Q: What does r2SCAN meta-GGA give for alpha-quartz GeO2 (P3_121)?
A: The unit-cell volume is 122.3 Å³, the number of atoms in the cell is 9 and the volume per atom is 13.59 Å³.